- Ba2GaTiSe5 [Cmc21]: r2SCAN+rVV10 5p orbital population per Ba atom (occupied states) 6.0, centre of gravity of the occupied Ba 5p states with respect to the top of the valence band -13.27 eV, 4s orbital population per Ga atom (occupied states) 1.0, centre of gravity of the occupied Ga 4s states with respect to the top of the valence band -8.08 eV, 4p orbital population per Ga atom (occupied states) 1.8, 3d orbital population per Ti atom (occupied states) 2.6
- LaAu4Sn12 intermetallic [Im-3, #204]: DFT (r2SCAN) 5s orbital population per Sn atom (occupied states) 1.5, occupied Sn 5s band center relative to the Fermi level -7.24 eV, 5p orbital population per Sn atom (occupied states) 2.6, occupied Sn 5p band center relative to the Fermi level -3.03 eV
- lead samarium aluminum oxide Pb2SmAl3O8 [Pn-3m, #224]: DFT (r2SCAN) 3p orbital population per Al atom (occupied states) 0.7, centre of gravity of the occupied Al 3p states with respect to the top of the valence band -3.25 eV, 2p orbital population per O atom (occupied states) 5.1, centre of gravity of the occupied O 2p states with respect to the top of the valence band -2.09 eV
- LaGa3 intermetallic [P6_3/mmc, #194]: DFT (r2SCAN) 4p orbital population per Ga atom (occupied states) 1.9, occupied Ga 4p band center relative to the Fermi level -3.04 eV
- C7H8AgN5O3 [P-1, #2]: r2SCAN+rVV10 2p orbital population per N atom (occupied states) 3.0, centre of gravity of the occupied N 2p states with respect to the top of the valence band -5.97 eV, 1s orbital population per H atom (occupied states) 0.6, centre of gravity of the occupied H 1s states with respect to the top of the valence band -5.97 eV
- barium holmium cobalt oxide BaHo2CoO5 [Pnma, #62]: r2SCAN+U 5p orbital population per Ba atom (occupied states) 5.9, centre of gravity of the occupied Ba 5p states with respect to the top of the valence band -11.58 eV, 5d orbital population per Ho atom (occupied states) 1.3, centre of gravity of the occupied Ho 5d states with respect to the top of the valence band -3.18 eV, 3d orbital population per Co atom (occupied states) 7.2, centre of gravity of the occupied Co 3d states with respect to the top of the valence band -2.91 eV
- Ti5B2Sb [I4/mcm, #140]: DFT (r2SCAN) 3d orbital population per Ti atom (occupied states) 2.9, occupied Ti 3d band center relative to the Fermi level -1.56 eV, 2p orbital population per B atom (occupied states) 2.7, occupied B 2p band center relative to the Fermi level -2.82 eV, 5s orbital population per Sb atom (occupied states) 1.5, occupied Sb 5s band center relative to the Fermi level -10.57 eV
- Zn2SrBaO2Te2 [P3m1, #156]: DFT (r2SCAN) 5p orbital population per Ba atom (occupied states) 5.9, centre of gravity of the occupied Ba 5p states with respect to the top of the valence band -11.92 eV, 3d orbital population per Zn atom (occupied states) 10, centre of gravity of the occupied Zn 3d states with respect to the top of the valence band -6.38 eV, 2p orbital population per O atom (occupied states) 5.4, centre of gravity of the occupied O 2p states with respect to the top of the valence band -2.15 eV
- iridium aluminum boride Ir2AlB2 [I4/mmm, #139]: DFT (r2SCAN) 5d orbital population per Ir atom (occupied states) 7.9, occupied Ir 5d band center relative to the Fermi level -4.53 eV, 3p orbital population per Al atom (occupied states) 2.2, occupied Al 3p band center relative to the Fermi level -5.16 eV, 2p orbital population per B atom (occupied states) 2.3, occupied B 2p band center relative to the Fermi level -6.04 eV
- rubidium potassium uranium telluride RbK2UTe4 [P2/m, #10]: r2SCAN+rVV10 4p orbital population per Rb atom (occupied states) 6.0, centre of gravity of the occupied Rb 4p states with respect to the top of the valence band -10.62 eV, 3p orbital population per K atom (occupied states) 6.0, centre of gravity of the occupied K 3p states with respect to the top of the valence band -13.92 eV, 6d orbital population per U atom (occupied states) 2.6, 5f orbital population per U atom (occupied states) 2.9
- lanthanum indium oxide LaInO3 [P2_1/m, #11]: DFT (r2SCAN) 5d orbital population per La atom (occupied states) 1.1, centre of gravity of the occupied La 5d states with respect to the top of the valence band -1.96 eV, 4f orbital population per La atom (occupied states) 0.2, centre of gravity of the occupied La 4f states with respect to the top of the valence band -1.08 eV, 5s orbital population per In atom (occupied states) 0.6, centre of gravity of the occupied In 5s states with respect to the top of the valence band -4.43 eV
- cesium cerium chloride Cs2CeCl8 [C2/m, #12]: r2SCAN+rVV10 5p orbital population per Cs atom (occupied states) 6.0, centre of gravity of the occupied Cs 5p states with respect to the top of the valence band -5.98 eV, 5d orbital population per Ce atom (occupied states) 2.0, 4f orbital population per Ce atom (occupied states) 1.0, centre of gravity of the occupied Ce 4f states with respect to the top of the valence band -0.75 eV, 3p orbital population per Cl atom (occupied states) 5.4
- Sr2LuSbO6 [R-3]: DFT (r2SCAN) 5d orbital population per Lu atom (occupied states) 1.3, centre of gravity of the occupied Lu 5d states with respect to the top of the valence band -2.52 eV, 4f orbital population per Lu atom (occupied states) 14, centre of gravity of the occupied Lu 4f states with respect to the top of the valence band -1.32 eV, 5s orbital population per Sb atom (occupied states) 0.7, centre of gravity of the occupied Sb 5s states with respect to the top of the valence band -7.43 eV
- La2AgIn8 intermetallic [P4/mmm, #123]: DFT (r2SCAN) 5s orbital population per In atom (occupied states) 1.2, occupied In 5s band center relative to the Fermi level -5.30 eV, 5p orbital population per In atom (occupied states) 1.8, occupied In 5p band center relative to the Fermi level -2.79 eV
- C16H13NO2 [P-1]: r2SCAN+rVV10 2p orbital population per N atom (occupied states) 3.4, centre of gravity of the occupied N 2p states with respect to the top of the valence band -4.72 eV
- Fe3GaSn2 intermetallic [P6/mmm, #191]: DFT (r2SCAN) 5s orbital population per Sn atom (occupied states) 1.4, occupied Sn 5s band center relative to the Fermi level -8.23 eV, 5p orbital population per Sn atom (occupied states) 2.9, occupied Sn 5p band center relative to the Fermi level -3.93 eV
- rubidium thallium ruthenium bromide RbTlRuBr6 [P312, #149]: r2SCAN+rVV10 4p orbital population per Rb atom (occupied states) 6.0, centre of gravity of the occupied Rb 4p states with respect to the top of the valence band -10.59 eV, 6s orbital population per Tl atom (occupied states) 1.4, centre of gravity of the occupied Tl 6s states with respect to the top of the valence band -5.53 eV, 6p orbital population per Tl atom (occupied states) 1.2, 4d orbital population per Ru atom (occupied states) 6.9
- zinc molybdenum telluride ZnMo6Te6 [C2, #5]: r2SCAN+rVV10 3d orbital population per Zn atom (occupied states) 10, occupied Zn 3d band center relative to the Fermi level -8.25 eV, 4d orbital population per Mo atom (occupied states) 5.2, occupied Mo 4d band center relative to the Fermi level -3.08 eV, 5s orbital population per Te atom (occupied states) 1.8, occupied Te 5s band center relative to the Fermi level -11.96 eV
- PuBrF6 [C2/m, #12]: r2SCAN+rVV10 6d orbital population per Pu atom (occupied states) 1.2, centre of gravity of the occupied Pu 6d states with respect to the top of the valence band -4.54 eV, 5f orbital population per Pu atom (occupied states) 4.5, centre of gravity of the occupied Pu 5f states with respect to the top of the valence band -2.15 eV, 4p orbital population per Br atom (occupied states) 4.4, centre of gravity of the occupied Br 4p states with respect to the top of the valence band -0.85 eV
- ZnNa2B2O5 [C2/c, #15]: DFT (r2SCAN) 3d orbital population per Zn atom (occupied states) 9.9, centre of gravity of the occupied Zn 3d states with respect to the top of the valence band -4.00 eV, 2p orbital population per B atom (occupied states) 1.1, centre of gravity of the occupied B 2p states with respect to the top of the valence band -4.50 eV, 2p orbital population per O atom (occupied states) 5.1, centre of gravity of the occupied O 2p states with respect to the top of the valence band -2.80 eV
- YAu6Zn6 intermetallic [P6/mmm, #191]: DFT (r2SCAN) 4d orbital population per Y atom (occupied states) 2.5, occupied Y 4d band center relative to the Fermi level -3.15 eV, 5d orbital population per Au atom (occupied states) 9.7, occupied Au 5d band center relative to the Fermi level -4.87 eV, 3d orbital population per Zn atom (occupied states) 10, occupied Zn 3d band center relative to the Fermi level -7.78 eV
- mercury gallium protactinium oxide HgGaPaO5 [C2/c, #15]: DFT (r2SCAN) 5d orbital population per Hg atom (occupied states) 9.8, centre of gravity of the occupied Hg 5d states with respect to the top of the valence band -5.20 eV, 4s orbital population per Ga atom (occupied states) 0.5, centre of gravity of the occupied Ga 4s states with respect to the top of the valence band -5.77 eV, 4p orbital population per Ga atom (occupied states) 0.7, centre of gravity of the occupied Ga 4p states with respect to the top of the valence band -3.02 eV
- Zr2Rh3Sn2 intermetallic [R3m, #160]: DFT (r2SCAN) 4d orbital population per Zr atom (occupied states) 2.9, occupied Zr 4d band center relative to the Fermi level -2.94 eV, 4d orbital population per Rh atom (occupied states) 8.4, occupied Rh 4d band center relative to the Fermi level -3.19 eV, 5s orbital population per Sn atom (occupied states) 1.3, occupied Sn 5s band center relative to the Fermi level -8.52 eV
- LiIr5Be6 intermetallic [Immm, #71]: DFT (r2SCAN) 5d orbital population per Ir atom (occupied states) 8.0, occupied Ir 5d band center relative to the Fermi level -2.89 eV